Calculated properties

compound  system  method  electron binding energy with the valence band edge E$_v$ taken as zero [eV]  core-level binding energy shift [eV]  initial-state contribution to the binding energy shift [eV]  screening contribution to ΔE$_B$ [eV]
α-tin(II) selenide  Sn 3d photoelectron line, reference: white tin, in space group 141  DFT (r2SCAN)  485.45  0.55  -0.21  0.75